formula & space group & theory & remark & result \\
\hline
Mg$_3$Sc$_4$Cu & P4/mmm & DFT (r2SCAN) & - & volume of the unit cell (Z = 1) 174.3 Å³ \\
Sr2P2TeS5 & P1 & r2SCAN+rVV10 & - & volume of the conventional unit cell (20 atoms) 510.8 Å³ \\
SrNbOsGa & F$\bar{4}$3m & CAM-B3LYP & - & conventional cell volume 291.3 Å³; number of formula units Z 4; volume per atom 18.20 Å³ \\
Sr$_2$ScLaIr & P4/mmm & BLYP & - & cell volume 194.6 Å³; number of formula units Z 1 \\
BaCuO$_2$ (barium cuprate) & Cmcm & MACE-MPA-0 (machine-learned potential) & - & volume of the conventional unit cell (16 atoms) 271.6 Å³ \\
orthorhombic palladium monogermanide & - & DFT-PBE & - & cell volume V (8 atoms) 132.9 Å³ \\
TiCr2Pt9 & P4/mmm & DFT-PBEsol & - & volume of the unit cell 174.8 Å³; number of atoms in the cell 12; volume per atom 14.56 Å³ \\
Hf$_5$Bi$_3$N & P6$_3$/mcm & DFT (r2SCAN) & - & unit-cell volume 365.9 Å³; number of formula units Z 2 \\
Ba$_2$CN$_2$I$_2$ & C2/m & PET-OMAD-S (machine-learned potential) & - & cell volume (Z = 2) 404.1 Å³ \\
BaIrPtS$_6$ & P312 & SevenNet-0 (machine-learned potential) & - & unit-cell volume 223.3 Å³; number of atoms in the cell 9 \\
chalcopyrite copper gallium sulfide & I$\bar{4}$2d & DFT-PBE & - & cell volume (16 atoms) 307.0 Å³; volume per atom 19.19 Å³ \\
Nb$_3$Mo$_2$Ru & P4/mmm & PET-OMat-S (machine-learned potential) & - & unit cell volume 100.1 Å³; number of atoms in the cell 6 \\
Al$_4$SiGe$_3$P$_4$ & Cm & rMS-RPBEl & doubtful: the cell isn't fully relaxed & unit cell volume 516.3 Å³; number of formula units Z 2 \\
Li$_2$SnTeO$_6$ & R3 & DFT-PBEsol & - & unit cell volume (hexagonal axes, Z = 3) 314.3 Å³; volume per atom 10.48 Å³ \\
Cs$_2$BaSiO$_4$ & C2/m & DFT (r2SCAN) & - & cell volume V (Z = 4) 662.7 Å³ \\
LaFeGe$_2$ & P2$_1$/m & DFT-PBEsol & - & cell volume V (Z = 2) 150.0 Å³ \\
Y$_2$Al$_2$GeSi & Amm2 & PET-OMAD-S (machine-learned potential) & - & cell volume 233.6 Å³; number of formula units Z 2 \\
LaNiGe$_2$ & Cmcm & HSEsol & - & unit cell volume 297.8 Å³; number of formula units Z 4 \\
K2MgF4 & I4/mmm & DFT (r2SCAN) & - & unit cell volume 204.6 Å³; number of atoms in the cell 14 \\
CdHg3ZnTe5 & R3m & DFT (r2SCAN) & - & unit-cell volume (hexagonal axes, 30 atoms) 1021 Å³ \\
HfMn$_2$Pt$_9$ & P$\bar{3}$m1 & DFT-PBEsol & - & unit cell volume (Z = 1) 180.1 Å³ \\
CaBiTe$_2$Br & C2/m & PET-OMat-S+D3(BJ) (machine-learned potential) & - & volume of the unit cell 695.4 Å³; number of atoms in the cell 20 \\
alpha-gallium nitride & - & vdW-DF3-opt1 & - & cell volume 45.85 Å³; number of atoms in the cell 4 \\
TaNbP2 & R-3m & DFT-PBE & - & volume of the conventional unit cell (hexagonal axes) 195.2 Å³; number of formula units Z 3; volume per atom 16.27 Å³ \\
BaSr$_3$H$_4$As$_4$ & Imm2 & DFT-PBEsol & - & conventional cell volume 567.6 Å³; number of atoms in the cell 24 \\
Zr$_3$N$_2$ & R$\bar{3}$c & DFT (r2SCAN) & - & unit cell volume (hexagonal axes) 434.2 Å³; number of atoms in the cell 30 \\
YScInAlO$_6$ & R3 & SCAN & - & unit-cell volume (hexagonal axes, 30 atoms) 352.1 Å³; volume per atom 11.74 Å³ \\
Cd$_2$SiGeP$_2$Bi$_2$ & C2 & r2SCAN+D3(BJ) & - & unit cell volume (16 atoms) 429.1 Å³ \\
GeBi$_2$Te$_4$ & R3m & GFN1-xTB (tight binding) & - & unit cell volume (hexagonal axes, 21 atoms) 596.7 Å³ \\
CsRbInGaO4 & I-4 & PET-MAD-S 1.6 (machine-learned potential) & - & cell volume 298.8 Å³; number of formula units Z 2 \\
Ca2ZnAsSb & Cmc21 & SevenNet-0 (machine-learned potential) & - & unit cell volume 528.0 Å³; number of formula units Z 4; volume per atom 26.40 Å³ \\
wurtzite AlP & P63mc & r2SCAN+rVV10 & - & unit cell volume 81.84 Å³; number of atoms in the cell 4; volume per atom 20.46 Å³ \\